Calculated properties

[DFT-PBEsol] Ca2Cu2AsSb (space group Pmmn): total-energy difference E − E(ordered P6̄m2) = -12.90 meV per atom